[r2SCAN with HSE06 band edges] Ba3 O9 W2 (R-3c), H_i, under the most favorable growth conditions for the defect: defect formation energy at mid-gap = 0.42 eV
[r2SCAN with HSE06 band edges] Hg1 Mg3 S4 (P-43m), Mg_Hg, under the most favorable growth conditions for the defect: defect formation energy at mid-gap = -0.04 eV
[r2SCAN+rVV10 with HSE06 band edges] Ga2 S4 Te1 (I4/m), V_S, under the most favorable growth conditions for the defect: defect formation energy at mid-gap = 1.66 eV
[r2SCAN with HSE06 band edges] SrSnV2O8 (C2/c), Sn on Sr's site, in the growth that favours it most (remark: further charges may be stable): defect formation energy at mid-gap = 1.37 eV
[r2SCAN with HSE06 band edges] Cu2CdGeSe4 (Pmn21), Ge on Cu's site, in the growth that favours it most: defect formation energy at mid-gap = 1.25 eV
[r2SCAN with HSE06 band edges] tetragonal ZnF2, Al_Zn, under the most favorable growth conditions for the defect: defect formation energy at mid-gap = -1.29 eV
[r2SCAN with HSE06 band edges] Bi2 Hf2 Pd1 Ru1 (I-42d), C_Bi, under the most favorable growth conditions for the defect (remark: further charges may be stable): defect formation energy at mid-gap = 6.64 eV
[r2SCAN+rVV10 with HSE06 band edges] beta-PbO (Pbcm), Pb_i, under the most favorable growth conditions for the defect (remark: further charges may be stable): defect formation energy at mid-gap = 2.61 eV
[r2SCAN+rVV10 with HSE06 band edges] α-Mg3Sb2, Zn_Mg, 2d site at (1/3, 2/3, 0.37), at the chemical potential limit minimizing the defect formation energy: defect formation energy at mid-gap = 0.00 eV
[r2SCAN with HSE06 band edges] clinopyroxene ZnSiO3 (C2/c), Zn vacancy, site 4e at 0 0.77 0.25, in the growth that favours it most: defect formation energy at mid-gap = 1.83 eV
[r2SCAN with HSE06 band edges] Al7 N8 Sc1 (Cm), N_i, under the most favorable growth conditions for the defect: defect formation energy at mid-gap = 4.75 eV
[r2SCAN with HSE06 band edges] bixbyite Dy2O3, Co_i, under the most favorable growth conditions for the defect: defect formation energy at mid-gap = 2.52 eV